DFT results

AgZnPO4 (space group P21/c) by r2SCAN with HSE06 band edges (remark: only lower bounds) -> p type limit above valence band 1.08 eV, n type limit below conduction band 1.30 eV
CsCa(N3)3·H2O (space group P-1) by r2SCAN with HSE06 band edges (remark: only lower bounds) -> p type limit above valence band 2.99 eV, n type limit below conduction band 2.09 eV